Calculated properties

Calculations on CoCuAuNi2 (P4mm) with TM yield a mean density of states in a window of roughly ±0.2 eV centred on E_F of 0.932 states/eV per atom, a spin polarization ratio near the Fermi energy of -56.63 % and a largest atomic spin magnetic moment of 1.809 Bohr magnetons. Calculations on Sn7Si (P-4m2) with r²SCAN yield a volume per atom of 33 Å^3/atom. With r²SCAN, we obtain for BaMg2Zn9 (R-3m) a hyperbolic bandwidth of 0.00 eV and a mean imaginary dielectric constant ε₂ due to interband transitions at wavelengths of 800 to 2500 nm of 65. With r²SCAN, we obtain for Dy2RuSi2 (C2/m) a K_0 of 110 GPa. Calculations on BaCaP4O12 (P2_1/c) with r²SCAN yield a K/G of 1.65, a longitudinal acoustic velocity of 4.88 km/s, a shear sound velocity of 2.83 km/s, an average acoustic velocity of 3.14 km/s, a T_Debye of 386 K and a κ_min of 1.0 W/m-K. With DD-r2SCANH with spin-orbit coupling, we obtain for AlSb (F-43m) a smallest vertical gap relative to the band gap E_g, both from DD-r2SCANH of 0.65 eV. With r²SCAN, we obtain for Zn3SSeTe (Imm2) a calculated E_g of 1.6 eV. With r²SCAN, we obtain for Zr3Pt12Ga (P4/mmm) an electronic density of states N(E_F) with SO coupling of 0.29 per eV per atom. With r²SCAN, we obtain for VIrGe (F-43m) (remark: signs depend on the cell's orientation) a r41^el of -0.71 pm/V. With r²SCAN, we obtain for Zn2(TeO3)F2 (Pnma) a K_0 of 82 GPa. Calculations on CaZn3Al4 (P4/mmm) with r²SCAN yield a distance between nearest zinc atoms of 2.42 Å, a first-neighbor distance r(Zn–Al) of 2.57 Å and a first-neighbor distance r(Ca–Zn) of 3.20 Å. Calculations on rhombohedral LaAlO3 (R-3c) with r²SCAN yield a mean LO phonon frequency ω_LO of 70 meV.